crystal & space group & case & method & result \\
\hline
t-LaVO$_{4}$ & - & - & PBEsol & shear modulus (Hill average) 34.84 GPa; Young's modulus (Hill average) 95.05 GPa; elastic constant C11 199.3 GPa; elastic constant C12 38.72 GPa; elastic constant C13 78.04 GPa \\
GaBP$_{2}$ & R3m & +3% uniaxial strain along [11-20] & PBEsol & shear modulus (Hill average) 77.51 GPa; Young's modulus (Hill average) 186.2 GPa; energy relative to the unstrained cell 7.569 meV/atom; uniaxial stress, positive in tension 5.189 GPa; Poisson's ratio (Hill average) 0.201; longitudinal speed of sound in a polycrystal 7.462 km/s \\